- MgTi$_{4}$SnC$_{2}$ (space group P$\bar{6}$m2): DFT (r2SCAN) first-neighbor distance r(Ti–C) 2.12 Å, first-neighbor distance r(Ti–Sn) 2.96 Å, Mg–Mg nearest-neighbor distance 3.13 Å
- Bi$_{2}$(SeO$_{3}$)$_{2}$(SeO$_{4}$) (space group C2/c), electron transport: r2SCAN + spin-orbit coupling S (900 K, doping 1e+18 cm⁻³) -784 uV/K, S (900 K, doping 1e+19 cm⁻³) -586 uV/K, S (900 K, doping 1e+20 cm⁻³) -388 uV/K, S (900 K, doping 1e+21 cm⁻³) -197 uV/K
- ZrMoS2Te2 (space group P3m1), neutral Zr vacancy, 24-atom cell: r2SCAN-L DOS within ~0.4 eV of E$_{F}$ 0.277 states/eV per atom
- Sr$_{3}$In$_{2}$Sn$_{4}$ (space group C2/m): DFT (r2SCAN) Re ε$_{r}$ at 633 nm wavelength 10, imaginary part of the dielectric function at 633 nm 22